{"formula": "Zr0.7Nb0.3O1.31N0.56/4H-SiC", "xc": "DFT-r2SCAN", "remark": "a learned potential made the glass", "gate insulator density ρ_ins [g/cm3]": 5.331, "high-frequency dielectric constant of the insulator": 5.913}